With r²SCAN, we obtain for monoclinic NaY(SO<sub>4</sub>)<sub>2</sub> (P2<sub>1</sub>/m, no. 11) (T/K = 300) a κ<sub>L</sub> along b of 2.3 W/(m K) and a lattice part of the thermal conductivity along c of 1.1 W/(m K).